Computed values

According to r2SCAN meta-GGA, O7Pr2Sn2 (#227) has a mean electron effective mass of 0.35 m_e.

At the r2SCAN+rVV10 level, ScOF (Pmmn) shows a mean electron effective mass of 2.20 m_e.

According to PBEsol+U, Mg2S3Te2Zn3 (#160) has a mean electron effective mass of 0.19 m_e.

At the mBJ level, Ag2Bi2O4Se2Zr (#139) ((001) biaxial strain, ε∥ = +1.5%, ε⊥ = 0) shows a mean electron effective mass of 0.28 m_e.

According to r2SCAN meta-GGA, Cs2H6Mn (#186) has a mean electron effective mass of 11.00 m_e.

According to r2SCAN+U, CrLaMoO6 (#163) has a mean electron effective mass of 2.60 m_e.

At the r2SCAN+rVV10 level, C22H14N2 (#14) (pressurized to 4 GPa) shows a mean electron effective mass of 1.17 m_e.

According to r2SCAN meta-GGA, GaAl4P5 (I-4) (remark: doubtful) has a mean electron effective mass of 0.33 m_e.

At the r2SCAN+rVV10 level, ordered CdTe0.75Se0.25 (#25) shows a mean electron effective mass of 0.10 m_e.

At the r2SCAN+U level, Co5Mg4O18Te3 (#15) shows a mean electron effective mass of 0.42 m_e.

According to DFT-LDA, Cs3AuGe4 (Pmmn) has a mean electron effective mass of 0.72 m_e.

At the r2SCAN meta-GGA level, KLuO2 (#166) shows a mean electron effective mass of 0.64 m_e.

At the TASK level, GeSi4Sn (#44) shows a mean electron effective mass of 0.29 m_e.

According to HSE06+D3(BJ), N (#2) ([010] axis strained by +1.5%, remaining dimensions unchanged) has a mean electron effective mass of 1.22 m_e.

According to r2SCAN meta-GGA, AgCrS4Sn (#74) has a mean electron effective mass of 0.39 m_e.

According to r2SCAN+U, Co3Mn5O16 (#8) has a mean electron effective mass of 7.30 m_e.